Q: What does DFT-r2SCAN give for Ni5Ge3 in Cmmm?
A: The states at the Fermi level per eV per atom of its element (Ni 3d) is 0.50, the states at the Fermi level per eV per atom of its element (Ge 4s) is 0.060 and the states at the Fermi level per eV per atom of its element (Ge 4p) is 0.24.

Q: What does DFT-r2SCAN give for EuMnOsP2 in I-4m2, tetragonal?
A: The states at the Fermi level per eV per atom of its element (Eu 5d) is 0.43, the states at the Fermi level per eV per atom of its element (Eu 4f) is 0.53, the states at the Fermi level per eV per atom of its element (Mn 3d) is 0.51, the states at the Fermi level per eV per atom of its element (Os 5d) is 0.51 and the states at the Fermi level per eV per atom of its element (P 3p) is 0.22.

Task: estimate the DFT-r2SCAN result for Y2MgPd2 in Immm.
Answer: states at the Fermi level per eV per atom of its element (Y 4d) 0.91 and states at the Fermi level per eV per atom of its element (Pd 4d) 0.14

Task: estimate the DFT-r2SCAN result for ZrTi4Mn5 in P4/mmm, tetragonal.
Answer: states at the Fermi level per eV per atom of its element (Zr 4d) 0.77, states at the Fermi level per eV per atom of its element (Ti 3d) 0.70 and states at the Fermi level per eV per atom of its element (Mn 3d) 0.77

Task: estimate the r2SCAN+rVV10 result for Y5Te5S2 in C2/m, monoclinic.
Answer: states at the Fermi level per eV per atom of its element (Y 4d) 0.32, states at the Fermi level per eV per atom of its element (Te 5s) 0.002, states at the Fermi level per eV per atom of its element (Te 5p) 0.033 and states at the Fermi level per eV per atom of its element (S 3p) 0.017

Task: estimate the DFT-r2SCAN result for U2Ni3PtSi4 in P-4m2, tetragonal.
Answer: states at the Fermi level per eV per atom of its element (U 6d) 0.49, states at the Fermi level per eV per atom of its element (U 5f) 1.22, states at the Fermi level per eV per atom of its element (Ni 3d) 0.49, states at the Fermi level per eV per atom of its element (Pt 5d) 0.39 and states at the Fermi level per eV per atom of its element (Si 3p) 0.22

Q: What does DFT-r2SCAN give for MgZnAl2 in Pnma, orthorhombic?
A: The states at the Fermi level per eV per atom of its element (Zn 3d) is 0.015 and the states at the Fermi level per eV per atom of its element (Al 3p) is 0.31.

Task: estimate the DFT-r2SCAN result for Sc3HfAl4 in Pmma, orthorhombic.
Answer: states at the Fermi level per eV per atom of its element (Sc 3d) 0.74, states at the Fermi level per eV per atom of its element (Hf 5d) 1.06 and states at the Fermi level per eV per atom of its element (Al 3p) 0.20

Q: What does DFT-r2SCAN give for Nb2VRu9 in P4/mmm?
A: The states at the Fermi level per eV per atom of its element (Nb 4d) is 0.56, the states at the Fermi level per eV per atom of its element (V 3d) is 1.03 and the states at the Fermi level per eV per atom of its element (Ru 4d) is 1.01.

Task: estimate the DFT-r2SCAN result for CaCuIn3 in I4mm, tetragonal.
Answer: states at the Fermi level per eV per atom of its element (Ca 3d) 0.33, states at the Fermi level per eV per atom of its element (Cu 3d) 0.084, states at the Fermi level per eV per atom of its element (In 5s) 0.053 and states at the Fermi level per eV per atom of its element (In 5p) 0.41

Task: estimate the DFT-r2SCAN result for Zr6BiSb in Pm-3, cubic.
Answer: states at the Fermi level per eV per atom of its element (Zr 4d) 1.55, states at the Fermi level per eV per atom of its element (Bi 6s) 0.026, states at the Fermi level per eV per atom of its element (Bi 6p) 0.21, states at the Fermi level per eV per atom of its element (Sb 5s) 0.032 and states at the Fermi level per eV per atom of its element (Sb 5p) 0.20

Q: What does DFT-r2SCAN give for SrAg3Ga9 in C2/m, monoclinic?
A: The states at the Fermi level per eV per atom of its element (Sr 4d) is 0.29, the states at the Fermi level per eV per atom of its element (Ag 4d) is 0.065, the states at the Fermi level per eV per atom of its element (Ga 4s) is 0.12 and the states at the Fermi level per eV per atom of its element (Ga 4p) is 0.24.

Q: What does DFT-r2SCAN give for Zr6VIr5 in Cmmm, orthorhombic?
A: The states at the Fermi level per eV per atom of its element (Zr 4d) is 0.44, the states at the Fermi level per eV per atom of its element (V 3d) is 1.02 and the states at the Fermi level per eV per atom of its element (Ir 5d) is 0.51.

Q: What does DFT-r2SCAN give for Nb2PdSn in P21/m?
A: The states at the Fermi level per eV per atom of its element (Nb 4d) is 0.68, the states at the Fermi level per eV per atom of its element (Pd 4d) is 0.21, the states at the Fermi level per eV per atom of its element (Sn 5s) is 0.076 and the states at the Fermi level per eV per atom of its element (Sn 5p) is 0.28.

Q: What does r2SCAN+rVV10 give for La2RhAgBi4 in P-4m2, tetragonal?
A: The states at the Fermi level per eV per atom of its element (La 5d) is 0.58, the states at the Fermi level per eV per atom of its element (La 4f) is 0.13, the states at the Fermi level per eV per atom of its element (Rh 4d) is 1.18, the states at the Fermi level per eV per atom of its element (Ag 4d) is 0.088, the states at the Fermi level per eV per atom of its element (Bi 6s) is 0.020 and the states at the Fermi level per eV per atom of its element (Bi 6p) is 0.48.

Q: What does DFT-r2SCAN give for FeSi in C2/m?
A: The states at the Fermi level per eV per atom of its element (Fe 3d) is 0.55 and the states at the Fermi level per eV per atom of its element (Si 3p) is 0.063.